Task: estimate the r2SCAN, harmonic result for Pr7Ni8AlBi8 (space group F-43m, no. 216).
Answer: upper bound over lower bound of the lowest forbidden phonon frequency range (DFT-r2SCAN, 1 if there is none) 1.27, DFT-r2SCAN zero point energy 21.8 meV per atom and S_vib(298 K, r2SCAN) 1001 J/(mol K)

Task: estimate the r2SCAN, harmonic result for Ni4BeSi (space group P4/mmm).
Answer: upper bound over lower bound of the lowest forbidden phonon frequency range (DFT-r2SCAN, 1 if there is none) 1.39, DFT-r2SCAN zero point energy 50.4 meV per atom, S_vib(298 K, r2SCAN) 138.0 J/(mol K) and harmonic ρc_v(298 K) from r2SCAN 3.6 MJ/(m³·K)

Q: What does r2SCAN, harmonic give for SrFe31 (space group Fm-3m, no. 225)?
A: The upper bound over lower bound of the lowest forbidden phonon frequency range (DFT-r2SCAN, 1 if there is none) is 1, the DFT-r2SCAN zero point energy is 36.3 meV per atom and the S_vib(298 K, r2SCAN) is 928 J/(mol K).

Task: estimate the harmonic phonons (r2SCAN, with PBEsol+U's Born charges) result for tetragonal Sr2NiWO6.
Answer: upper bound over lower bound of the lowest forbidden phonon frequency range (DFT-r2SCAN, 1 if there is none) 1.22, DFT-r2SCAN zero point energy 59.9 meV per atom, S_vib(298 K, r2SCAN) 227 J/(mol K) and molar heat capacity at constant volume at 298 K (harmonic, r²SCAN) 198 J/(mol K)

Task: estimate the r2SCAN, harmonic result for ordered Mg0.75Hg0.25Te (space group P-43m, no. 215).
Answer: upper bound over lower bound of the lowest forbidden phonon frequency range (DFT-r2SCAN, 1 if there is none) 1.72, DFT-r2SCAN zero point energy 25.9 meV per atom and S_vib(298 K, r2SCAN) 83.8 J/(mol K)

Q: What does r2SCAN, harmonic give for Mg7Ti9N16 (space group R-3m)?
A: The upper bound over lower bound of the lowest forbidden phonon frequency range (DFT-r2SCAN, 1 if there is none) is 1, the DFT-r2SCAN zero point energy is 75.7 meV per atom and the S_vib(298 K, r2SCAN) is 461 J/(mol K).

Q: What does r2SCAN, harmonic give for AgGaS2 (space group R-3m, no. 166)?
A: The upper bound over lower bound of the lowest forbidden phonon frequency range (DFT-r2SCAN, 1 if there is none) is 1, the DFT-r2SCAN zero point energy is 29.7 meV per atom and the S_vib(298 K, r2SCAN) is 147.6 J/(mol K).
In experiments on AgGaS2 (I-42d), the standard entropy is 145.1 J/(mol K) (298 K, EMF).

Task: estimate the r2SCAN, harmonic result for Na5VO5 (space group Pbcm, no. 57).
Answer: upper bound over lower bound of the lowest forbidden phonon frequency range (DFT-r2SCAN, 1 if there is none) 1.11, DFT-r2SCAN zero point energy 57.0 meV per atom and S_vib(298 K, r2SCAN) 255 J/(mol K)

Q: What does r2SCAN, harmonic give for Cu3Sn (space group P63/mmc, no. 194)?
A: The upper bound over lower bound of the lowest forbidden phonon frequency range (DFT-r2SCAN, 1 if there is none) is 1, the DFT-r2SCAN zero point energy is 24.7 meV per atom and the S_vib(298 K, r2SCAN) is 153.6 J/(mol K).

Task: estimate the r2SCAN, harmonic result for BiGa26N27 (space group Fm-3m, no. 225).
Answer: upper bound over lower bound of the lowest forbidden phonon frequency range (DFT-r2SCAN, 1 if there is none) 1.04, DFT-r2SCAN zero point energy 59.5 meV per atom and S_vib(298 K, r2SCAN) 1118 J/(mol K)

Task: estimate the r2SCAN, harmonic result for Na6Ho8O12(O2)3 (space group P21/c, no. 14).
Answer: upper bound over lower bound of the lowest forbidden phonon frequency range (DFT-r2SCAN, 1 if there is none) 1.34, DFT-r2SCAN zero point energy 54.6 meV per atom and S_vib(298 K, r2SCAN) 752 J/(mol K)

Task: estimate the r2SCAN, harmonic result for CoAl3O6 (space group Pc, no. 7).
Answer: upper bound over lower bound of the lowest forbidden phonon frequency range (DFT-r2SCAN, 1 if there is none) 1, DFT-r2SCAN zero point energy 91.8 meV per atom and S_vib(298 K, r2SCAN) 105 J/(mol K)